{"compound": "BeGaBO4", "space_group": "R-3", "method": "r2SCAN", "ρ [g/cc]": 4.12, "decomposition energy (negative if stable) [meV atom⁻¹]": 65, "E_coh [eV per atom]": 5.92}